{"compound": "Ti6RhZn", "space_group": "#200", "method": "r²SCAN", "net magnetic moment [μB per formula unit]": 3.78}
{"compound": "Ba2Ge3Si", "space_group": "#164", "method": "r2SCAN+rVV10", "net magnetic moment [μB per formula unit]": 0.00}